Calculated properties

Pd3ZnB (Cc, #9) by DFT-r2SCAN -> interband ε_2 at 0.5 eV 49, interband ε_2 at 0.75 eV 37, interband ε_2 at 1 eV 36, interband ε_2 at 1.25 eV 27, interband ε_2 at 1.5 eV 21, interband ε_2 at 2 eV 15
Mg4Pt3Zn (I4/mmm, #139) by DFT-r2SCAN -> interband ε_2 at 0.5 eV 98, interband ε_2 at 0.75 eV 88, interband ε_2 at 1 eV 42, interband ε_2 at 1.25 eV 24, interband ε_2 at 1.5 eV 18, interband ε_2 at 2 eV 12
monoclinic Ta6S by DFT-r2SCAN -> interband ε_2 at 3 eV 18, interband ε_2 at 5 eV 12
Ta2RuPt (C2/m, #12) by DFT-r2SCAN -> interband ε_2 at 0.5 eV 76, interband ε_2 at 0.75 eV 57, interband ε_2 at 1 eV 43, interband ε_2 at 1.25 eV 33, interband ε_2 at 1.5 eV 30, interband ε_2 at 2 eV 25
Mg3Ni4In (P4/mmm) by DFT-r2SCAN -> interband ε_2 at 3 eV 10, interband ε_2 at 5 eV 5.1
BaSbAs (Amm2) by r²SCAN+rVV10 -> interband ε_2 at 3 eV 6.5, interband ε_2 at 5 eV 8.1
Cu5Zn2Ge (I4/mmm) by DFT-r2SCAN -> interband ε_2 at 0.5 eV 56, interband ε_2 at 0.75 eV 29, interband ε_2 at 1 eV 22, interband ε_2 at 1.25 eV 19, interband ε_2 at 1.5 eV 13, interband ε_2 at 2 eV 12
MgZn2Ga (P4/mmm, #123) by DFT-r2SCAN -> interband ε_2 at 3 eV 6.6, interband ε_2 at 5 eV 1.9
Sr4AuIn3 (P4/mmm, #123) by DFT-r2SCAN -> interband ε_2 at 0.5 eV 62, interband ε_2 at 0.75 eV 29, interband ε_2 at 1 eV 16, interband ε_2 at 1.25 eV 19, interband ε_2 at 1.5 eV 14, interband ε_2 at 2 eV 9.1
HfTa2Si2 (P4/mbm) by DFT-r2SCAN -> interband ε_2 at 0.5 eV 48, interband ε_2 at 0.75 eV 49, interband ε_2 at 1 eV 41, interband ε_2 at 1.25 eV 33, interband ε_2 at 1.5 eV 29, interband ε_2 at 2 eV 24
ScAgGa (P63/mmc, #194) by DFT-r2SCAN -> interband ε_2 at 0.5 eV 15, interband ε_2 at 0.75 eV 5.5, interband ε_2 at 1 eV 11, interband ε_2 at 1.25 eV 26, interband ε_2 at 1.5 eV 21, interband ε_2 at 2 eV 13
MoGaAl4 (P6322, #182) by DFT-r2SCAN -> interband ε_2 at 3 eV 31, interband ε_2 at 5 eV 16
Ti2V3Ru (R-3m) by DFT-r2SCAN -> interband ε_2 at 0.5 eV 70, interband ε_2 at 0.75 eV 63, interband ε_2 at 1 eV 47, interband ε_2 at 1.25 eV 48, interband ε_2 at 1.5 eV 52, interband ε_2 at 2 eV 32
YScIn2Te4 (P2/m, #10) by r²SCAN+rVV10 -> interband ε_2 at 0.5 eV 0.07, interband ε_2 at 0.75 eV 0.16, interband ε_2 at 1 eV 0.46, interband ε_2 at 1.25 eV 1.3, interband ε_2 at 1.5 eV 3.4, interband ε_2 at 2 eV 5.6
NiGaGe (F-43m, #216) by DFT-r2SCAN -> interband ε_2 at 0.5 eV 29, interband ε_2 at 0.75 eV 16, interband ε_2 at 1 eV 12, interband ε_2 at 1.25 eV 10, interband ε_2 at 1.5 eV 9.4, interband ε_2 at 2 eV 11
Sr3Pd7Au2 (R-3m, #166) by DFT-r2SCAN -> interband ε_2 at 3 eV 10, interband ε_2 at 5 eV 5.2
CaIn(BO3)2 (R-3, #148) by DFT-r2SCAN -> interband ε_2 at 0.5 eV 0.96, interband ε_2 at 0.75 eV 1.6, interband ε_2 at 1 eV 2.1, interband ε_2 at 1.25 eV 1.4, interband ε_2 at 1.5 eV 1.4, interband ε_2 at 2 eV 1.2
La4GeBiS2 (P2/m, #10) by r²SCAN+rVV10 -> interband ε_2 at 0.5 eV 2.2, interband ε_2 at 0.75 eV 2.6, interband ε_2 at 1 eV 5.6, interband ε_2 at 1.25 eV 8.5, interband ε_2 at 1.5 eV 9.8, interband ε_2 at 2 eV 6.7
Rh4Sn3Te (Pm, #6) by DFT-r2SCAN -> interband ε_2 at 0.5 eV 20, interband ε_2 at 0.75 eV 21, interband ε_2 at 1 eV 27, interband ε_2 at 1.25 eV 27, interband ε_2 at 1.5 eV 22, interband ε_2 at 2 eV 22
LaInGaSn (Pmmm) by DFT-r2SCAN -> interband ε_2 at 3 eV 9.9, interband ε_2 at 5 eV 7.1
PaRu3H (Pm-3m, #221) by DFT-r2SCAN -> interband ε_2 at 3 eV 14, interband ε_2 at 5 eV 14
Ag6AuZn2 (C2/m) by DFT-r2SCAN -> interband ε_2 at 3 eV 3.6, interband ε_2 at 5 eV 3.7
MgAg6Zn5 (Cmmm, #65) by DFT-r2SCAN -> interband ε_2 at 0.5 eV 62, interband ε_2 at 0.75 eV 14, interband ε_2 at 1 eV 5.2, interband ε_2 at 1.25 eV 2.6, interband ε_2 at 1.5 eV 1.6, interband ε_2 at 2 eV 3.3
HfTiSbP (P-3m1, #164) by DFT-r2SCAN -> interband ε_2 at 0.5 eV 58, interband ε_2 at 0.75 eV 43, interband ε_2 at 1 eV 35, interband ε_2 at 1.25 eV 28, interband ε_2 at 1.5 eV 21, interband ε_2 at 2 eV 17
Pd2CuZn3Al3 (P-62m, #189) by DFT-r2SCAN -> interband ε_2 at 0.5 eV 84, interband ε_2 at 0.75 eV 63, interband ε_2 at 1 eV 43, interband ε_2 at 1.25 eV 26, interband ε_2 at 1.5 eV 33, interband ε_2 at 2 eV 23
NiPd2Ag (P4/mmm) by DFT-r2SCAN -> interband ε_2 at 3 eV 9.7, interband ε_2 at 5 eV 4.6
Zr2Ni2Si3 (Cmcm, #63) by DFT-r2SCAN -> interband ε_2 at 0.5 eV 63, interband ε_2 at 0.75 eV 41, interband ε_2 at 1 eV 29, interband ε_2 at 1.25 eV 29, interband ε_2 at 1.5 eV 27, interband ε_2 at 2 eV 22
YRh6Sb4 (P-6m2, #187) by DFT-r2SCAN -> interband ε_2 at 0.5 eV 29, interband ε_2 at 0.75 eV 30, interband ε_2 at 1 eV 21, interband ε_2 at 1.25 eV 23, interband ε_2 at 1.5 eV 21, interband ε_2 at 2 eV 22
Ba2NiAu6Ge (R-3m, #166) by DFT-r2SCAN -> interband ε_2 at 0.5 eV 35, interband ε_2 at 0.75 eV 18, interband ε_2 at 1 eV 19, interband ε_2 at 1.25 eV 23, interband ε_2 at 1.5 eV 17, interband ε_2 at 2 eV 13
SrCa2Rh (Cmcm, #63) by DFT-r2SCAN -> interband ε_2 at 3 eV 6.4, interband ε_2 at 5 eV 2.3
BaNi4Ga6 (P-6m2) by DFT-r2SCAN -> interband ε_2 at 3 eV 13, interband ε_2 at 5 eV 8.9
MgAgGa2 (C2/c, #15) by DFT-r2SCAN -> interband ε_2 at 3 eV 10, interband ε_2 at 5 eV 2.3